Calculated properties

monoclinic CdCa2O3 (space group C2/c)
functional: DFT-PBEsol
unit-cell volume (24 atoms): 318.0 Å³

trigonal LuNaF4 (space group P-3)
functional: DFT (r2SCAN)
unit-cell volume (Z = 6): 416.5 Å³
volume per atom: 11.57 Å³

CoCu2In4 (space group R-3m)
functional: DFT-PBEsol
unit cell volume (hexagonal axes): 373.8 Å³
number of formula units Z: 3
volume per atom: 17.80 Å³

Ti2TaMoC3 (space group P-1)
functional: DFT-PBEsol
unit cell volume (14 atoms): 161.3 Å³

chalcopyrite InLiTe2
functional: DFT (r2SCAN)
unit-cell volume (16 atoms): 534.2 Å³

trigonal NbCu2As2 (space group P-3m1)
functional: WC
volume of the conventional unit cell (Z = 1): 81.16 Å³
volume per atom: 16.23 Å³

monoclinic Ag2Zn2FeP3O12 (space group P21)
functional: r2SCAN+U
unit-cell volume: 563.6 Å³
number of formula units Z: 2

cubic InAuLi2 (space group F-43m)
functional: PET-OMAD-S (machine-learned potential)
volume of the conventional unit cell: 266.4 Å³
number of formula units Z: 4
volume per atom: 16.65 Å³

trigonal Ta2SrO6 (space group P-31m)
functional: vdW-DF3-opt1
unit-cell volume: 128.0 Å³
number of formula units Z: 1

orthorhombic Mo3WN4 (space group Imm2)
functional: PET-MAD-S 1.6 (machine-learned potential)
cell volume V (16 atoms): 161.4 Å³
volume per atom: 10.09 Å³

monoclinic Sr6AsP2Cl3 (space group C2/m)
functional: r2SCAN+rVV10
volume of the unit cell (24 atoms): 717.1 Å³

WC-type TaC (space group P-6m2)
functional: DFT-PBEsol
volume of the unit cell: 22.68 Å³
number of formula units Z: 1

FeSb3O6 (space group P63/mmc)
functional: r2SCAN+U+rVV10
unit cell volume: 316.4 Å³
number of atoms in the cell: 20

L12 Cu3Pd
functional: r2SCAN-L
unit cell volume: 50.60 Å³
number of atoms in the cell: 4
volume per atom: 12.65 Å³

tetragonal AlSc4Ge7 (space group I-4m2)
functional: DFT (r2SCAN)
cell volume V: 439.9 Å³
number of formula units Z: 2

monoclinic SnMg4B2 (space group Cm)
functional: DFT (r2SCAN)
unit-cell volume: 1870 Å³
number of formula units Z: 16

monoclinic GeN3Br (space group P21/m)
functional: DFT (r2SCAN)
volume of the conventional unit cell: 189.1 Å³
number of formula units Z: 2

tetragonal CoNb2 (space group I4/mcm)
functional: DFT (r2SCAN)
unit cell volume (12 atoms): 184.7 Å³

monoclinic Bi2Y4PSe (space group P2/m)
functional: r2SCAN+rVV10
unit-cell volume (Z = 1): 215.4 Å³

CrSnO2 (space group P63/mmc)
functional: PET-OMat-S (machine-learned potential)
unit cell volume (8 atoms): 111.5 Å³

hexagonal RuY3Ba (space group P63/mmc)
functional: DFT (r2SCAN)
conventional cell volume: 339.5 Å³
number of formula units Z: 2

W5Mo3 (space group R32)
functional: DFT (LDA)
cell volume V (hexagonal axes): 373.2 Å³
number of atoms in the cell: 24

rhombohedral CdSbAs (space group R3m)
functional: rev-vdW-DF2
unit cell volume (hexagonal axes): 228.9 Å³
number of atoms in the cell: 9

Ba2SnTe3 (space group P-3m1)
functional: DFT (r2SCAN)
cell volume V: 241.3 Å³
number of atoms in the cell: 6

Cu2GaAlSe4 (space group Aem2)
functional: DFT (r2SCAN)
cell volume V: 698.4 Å³
number of formula units Z: 4
volume per atom: 21.83 Å³

monoclinic CuFeAsI (space group P21)
functional: r2SCAN+rVV10
volume of the unit cell: 1642 Å³
number of atoms in the cell: 80
volume per atom: 20.53 Å³

tetragonal Ga2Co2Ce (space group I4/mmm)
functional: DFT-PBEsol
cell volume: 158.6 Å³
number of formula units Z: 2

monoclinic IrGa5Si3O15 (space group P21/m)
functional: hybrid DFT (HSE06)
unit cell volume (48 atoms): 550.1 Å³

SnSiO4 (space group I-4)
functional: DFT (r2SCAN)
cell volume: 213.6 Å³
number of formula units Z: 2
volume per atom: 17.80 Å³

tetragonal MoWLu2 (space group P4mm)
functional: PET-MAD-S 1.6 (machine-learned potential)
conventional cell volume: 85.57 Å³
number of atoms in the cell: 4

In (space group P63/mmc)
functional: PET-OMat-S (machine-learned potential)
cell volume V: 110.5 Å³
number of atoms in the cell: 4

tetragonal Mo5Ti3 (space group P4/mmm)
functional: SG4
volume of the conventional unit cell (8 atoms): 122.7 Å³